Calculated properties

compound & symmetry & theory & result \\
\hline
MgZnSeTe & Pmm2 & PBEsol & volume of the unit cell (4 atoms) 109.2 Å³ \\
NiAg3 & P-6m2 & PET-OMat-S (machine-learned potential) & unit-cell volume (4 atoms) 64.12 Å³ \\
AlGe2S4 & Fd-3m & r2SCAN+rVV10 & unit cell volume 1128 Å³; number of formula units Z 8 \\
IrSn2 & I4/mcm & HSE12 & unit cell volume (12 atoms) 233.2 Å³ \\
MgGeTeO6 & P312 & HSE06 & unit cell volume 97.29 Å³; number of formula units Z 1; volume per atom 10.81 Å³ \\
VNi & P4/mmm & HISS+SOC & unit cell volume 22.71 Å³; number of atoms in the cell 2 \\
La4Si2Bi & I4/mmm & r2SCAN & unit cell volume (Z = 2) 496.9 Å³; volume per atom 35.49 Å³ \\
Ho3Ta5Os8 & Pm-3m & r2SCAN & unit cell volume (Z = 1) 270.6 Å³ \\